r2SCAN meta-GGA predicts that monoclinic CuYLa2O5 [No. 11] has a conventional cell volume (18 atoms) of 288.4 Å³.
DFT (PBEsol) predicts that rhombohedral Sn2Pb3S2Se3 [No. 160] has a conventional cell volume (hexagonal axes, Z = 3) of 793.6 Å³.
r2SCAN meta-GGA gives Cu2Mo4O13 [P2/c] a conventional cell volume (Z = 2) of 551.4 Å³ and a volume per atom of 14.51 Å³.
r2SCAN meta-GGA gives monoclinic RuRhBiO6 [No. 9] a conventional cell volume (Z = 4) of 421.2 Å³.
RPBE predicts that trigonal Al2GaAs3 [No. 156] has a conventional cell volume of 145.7 Å³ and a number of formula units Z of 1.
HSE06 hybrid DFT predicts that hexagonal Al3Ga2AgLi3 [No. 189] has a conventional cell volume of 145.4 Å³ and a number of atoms in the cell of 9.
r²SCAN+rVV10 gives Tl3OI [R-3m] a conventional cell volume (hexagonal axes, 45 atoms) of 1303 Å³.
r2SCAN meta-GGA gives cubic Pd3FeB [No. 221] a conventional cell volume of 69.85 Å³ and a number of atoms in the cell of 5.
r2SCAN meta-GGA predicts that hexagonal Pd3CuCo12 [No. 187] has a conventional cell volume (Z = 1) of 187.2 Å³.
PET-OMat-S (machine-learned potential) predicts that orthorhombic iron distannide (FeSn2) [No. 69] has a conventional cell volume of 460.7 Å³, a number of atoms in the cell of 24 and a volume per atom of 19.20 Å³.
vdW-DF2 gives rhombohedral AlAuO2 [No. 160] a conventional cell volume (hexagonal axes) of 173.7 Å³ and a number of formula units Z of 3.
r2SCAN meta-GGA gives tetragonal AuPdZr [No. 107] a conventional cell volume of 107.5 Å³ and a number of atoms in the cell of 6.
r2SCAN meta-GGA gives Ce4Rh4Si3 [C2/c] a conventional cell volume of 871.6 Å³, a number of formula units Z of 4 and a volume per atom of 19.81 Å³.
PET-OMat-S (machine-learned potential) gives trigonal Al3ScN4 [No. 156] a conventional cell volume of 92.72 Å³ and a number of formula units Z of 1.
PET-OMAD-S+D3(BJ) (machine-learned potential) gives orthorhombic disulfur dichloride (SCl) [No. 41] a conventional cell volume of 379.6 Å³, a number of formula units Z of 8 and a volume per atom of 23.73 Å³.
r2SCAN meta-GGA gives hexagonal SnCuTi [No. 194] a conventional cell volume (12 atoms) of 200.4 Å³ and a volume per atom of 16.70 Å³.
PET-OMat-S (machine-learned potential) gives Mg2Hg2ZnSe5 [R3m] a conventional cell volume (hexagonal axes) of 833.7 Å³ and a number of formula units Z of 3.
DFT (PBEsol) predicts that tetragonal Cu2PdFe [No. 99] has a conventional cell volume (Z = 1) of 48.95 Å³.
HSE06 hybrid DFT predicts that PbNbP2O8 [C2/m] has a conventional cell volume (Z = 2) of 336.7 Å³.
DFT-LDA gives hexagonal WMoS4 [No. 187] a conventional cell volume (6 atoms) of 101.2 Å³.
r²SCAN+rVV10 gives tetragonal Rh2SrBP [No. 107] a conventional cell volume (Z = 2) of 168.0 Å³ and a volume per atom of 16.80 Å³.
r2SCAN meta-GGA predicts that triclinic Ti2MnLi3Se6 [No. 2] has a conventional cell volume (12 atoms) of 231.2 Å³ and a volume per atom of 19.27 Å³.
r²SCAN+rVV10 gives monoclinic iron dichloride (FeCl2) [No. 12] a conventional cell volume of 253.3 Å³, a number of atoms in the cell of 12 and a volume per atom of 21.11 Å³.
r2SCAN meta-GGA predicts that Ba5Pd2AlO11 [Pnma] has a conventional cell volume (Z = 4) of 1201 Å³.